DFT results

| Compound | Symmetry | Functional | Position of the reflectivity dip [nm] | Reflectance R(λ_dip) [%] |
|---|---|---|---|---|
| Ti2NiRu | P4/mmm | DFT-r2SCAN | 660 | 46 |
| Sr2PdPt3Bi4 | P-4m2 | r²SCAN+rVV10 | 480 | 36 |
| NbVNi2 | P4/mmm | DFT-r2SCAN | 410 | 51 |
| SiBiP | Cc | r²SCAN+rVV10 | 660 | 29 |
| PtCuAl4 | P4/mmm | DFT-r2SCAN | 470 | 26 |
| Ru2Ir | Cmcm | DFT-r2SCAN | 670 | 64 |
| LuAlSi | Cmcm | DFT-r2SCAN | 540 | 52 |
| Z-phase CrNbN | - | DFT-r2SCAN | 730 | 46 |
| LaAu2Si | Cmcm | DFT-r2SCAN | 750 | 50 |
| Rh2CuSi | P4/mmm | DFT-r2SCAN | 480 | 47 |
| CaAg2Bi2 | Cmcm | r²SCAN+rVV10 | 490 | 38 |
| Nb4In2CN | P-3m1 | DFT-r2SCAN | 560 | 47 |
| AgGa6Sn | P-1 | DFT-r2SCAN | 650 | 79 |
| ScHf2Pd3 | P4/mmm | DFT-r2SCAN | 440 | 19 |
| ScTiCuGa | F-43m | DFT-r2SCAN | 540 | 39 |
| HfPd2Au | P4/mmm | DFT-r2SCAN | 520 | 44 |